With r2SCAN, we obtain for strontium osmium oxide (SrOsO3) (space group Pnma) a single-crystal elastic constant C11 of 281 GPa, a single-crystal elastic constant C12 of 114 GPa, a single-crystal elastic constant C13 of 184 GPa, a single-crystal elastic constant C22 of 347 GPa, a single-crystal elastic constant C23 of 146 GPa and a single-crystal elastic constant C33 of 284 GPa.
With r2SCAN, we obtain for intermetallic BaAg (space group Cmcm) a single-crystal elastic constant C11 of 36.3 GPa, a single-crystal elastic constant C12 of 15.3 GPa, a single-crystal elastic constant C13 of 19.3 GPa, a single-crystal elastic constant C22 of 29.0 GPa, a single-crystal elastic constant C23 of 18.3 GPa and a single-crystal elastic constant C33 of 39.3 GPa.
With r2SCAN, we obtain for intermetallic Fe3Ir8 (space group C2/m) a single-crystal elastic constant C11 of 529 GPa, a single-crystal elastic constant C12 of 222 GPa, a single-crystal elastic constant C13 of 161 GPa, a single-crystal elastic constant C22 of 443 GPa, a single-crystal elastic constant C23 of 240 GPa and a single-crystal elastic constant C33 of 506 GPa.
With r2SCAN, we obtain for D022 Al3Nb a single-crystal elastic constant C11 of 265 GPa, a single-crystal elastic constant C12 of 101 GPa, a single-crystal elastic constant C13 of 51.2 GPa, a single-crystal elastic constant C33 of 292 GPa, a single-crystal elastic constant C44 of 115 GPa and a single-crystal elastic constant C66 of 148 GPa.
With r2SCAN, we obtain for intermetallic Ca4Pd3Au (space group Pmm2) a single-crystal elastic constant C44 of 31.7 GPa, a single-crystal elastic constant C55 of 19.5 GPa and a single-crystal elastic constant C66 of 32.3 GPa.
With r2SCAN+rVV10 and r2SCAN, we obtain for magnesium cadmium telluride (MgCdTe2) (space group Pmc21) a single-crystal elastic constant C44 of 10.8 GPa, a single-crystal elastic constant C55 of 10.9 GPa and a single-crystal elastic constant C66 of 12.3 GPa.
With r2SCAN, we obtain for intermetallic MgCuAg2 (space group I4/mmm) a single-crystal elastic constant C11 of 116 GPa, a single-crystal elastic constant C12 of 86.5 GPa, a single-crystal elastic constant C13 of 86.2 GPa, a single-crystal elastic constant C33 of 104 GPa, a single-crystal elastic constant C44 of 54.9 GPa and a single-crystal elastic constant C66 of 52.0 GPa.
With r2SCAN, we obtain for Ti3NiAl2N (space group Fd-3m) a single-crystal elastic constant C11 of 361 GPa, a single-crystal elastic constant C12 of 84.2 GPa and a single-crystal elastic constant C44 of 133 GPa.
Calculations on strontium yttrium telluride (SrY2Te4) (space group P2/m) with r2SCAN+rVV10 yield a single-crystal elastic constant C44 of 23.0 GPa, a single-crystal elastic constant C55 of 27.1 GPa, a single-crystal elastic constant C66 of 25.3 GPa, a single-crystal elastic constant C15 of -12.9 GPa, a single-crystal elastic constant C25 of 8.9 GPa and a single-crystal elastic constant C35 of -2.0 GPa.
With r2SCAN, we obtain for hafnium zirconium phosphide (HfZrP2) (space group P-6m2) a single-crystal elastic constant C11 of 225 GPa, a single-crystal elastic constant C12 of 98.9 GPa, a single-crystal elastic constant C13 of 103 GPa, a single-crystal elastic constant C33 of 268 GPa and a single-crystal elastic constant C44 of 132 GPa.
Calculations on Ag2S3SeY2 (space group Cm) with r2SCAN yield a single-crystal elastic constant C44 of 30.2 GPa, a single-crystal elastic constant C55 of 32.3 GPa, a single-crystal elastic constant C66 of 25.7 GPa, a single-crystal elastic constant C15 of -1.1 GPa, a single-crystal elastic constant C25 of -1.4 GPa and a single-crystal elastic constant C35 of -1.2 GPa.
With r2SCAN, we obtain for intermetallic MnNi6Ga5 (space group Cmmm) a single-crystal elastic constant C11 of 285 GPa, a single-crystal elastic constant C12 of 71.2 GPa, a single-crystal elastic constant C13 of 160 GPa, a single-crystal elastic constant C22 of 276 GPa, a single-crystal elastic constant C23 of 159 GPa and a single-crystal elastic constant C33 of 196 GPa.
Calculations on Mg2O5Te (space group C2/c) with r2SCAN yield a single-crystal elastic constant C44 of 76.5 GPa, a single-crystal elastic constant C55 of 85.9 GPa, a single-crystal elastic constant C66 of 71.1 GPa, a single-crystal elastic constant C15 of 30.8 GPa, a single-crystal elastic constant C25 of 8.5 GPa and a single-crystal elastic constant C35 of -27.4 GPa.
With r2SCAN, we obtain for strontium rhodium titanium oxide (Sr3RhTiO7) (space group I4mm) a single-crystal elastic constant C11 of 278 GPa, a single-crystal elastic constant C12 of 106 GPa, a single-crystal elastic constant C13 of 84.1 GPa, a single-crystal elastic constant C33 of 274 GPa, a single-crystal elastic constant C44 of 74.5 GPa and a single-crystal elastic constant C66 of 83.9 GPa.
Calculations on calcium iron rhodium germanide (CaFeRhGe2) (space group I-4m2) with r2SCAN yield a single-crystal elastic constant C11 of 159 GPa, a single-crystal elastic constant C12 of 62.1 GPa, a single-crystal elastic constant C13 of 75.9 GPa, a single-crystal elastic constant C33 of 157 GPa, a single-crystal elastic constant C44 of 57.1 GPa and a single-crystal elastic constant C66 of 55.0 GPa.
Calculations on intermetallic SrCd2 (space group Imma) with r2SCAN yield a single-crystal elastic constant C44 of 12.5 GPa, a single-crystal elastic constant C55 of 19.1 GPa and a single-crystal elastic constant C66 of 8.9 GPa.